Y2SeSTe (Imm2); SevenNet-l3i5 (machine-learned potential); volume of the conventional unit cell: 315.9 Å³; number of atoms in the cell: 10
CuLa3GeSe7 (P63, #173); r²SCAN+D3(BJ); volume of the conventional unit cell (24 atoms): 610.7 Å³